First-principles data

* monoclinic Li3RhNp2Se6 (C2/m): r2SCAN meta-GGA net spin moment 0.67 μB/atom